Formula & Symmetry & Theory & Cell volume (4 atoms) [Å³] & Volume per atom [Å³] \\
\hline
Ag2ClBr & P4/mmm & GFN1-xTB (tight binding) & 94.08 & 23.52 \\